CoMnO3 (space group C2/m) by DFT-r2SCAN => Curie Weiss temperature -440 K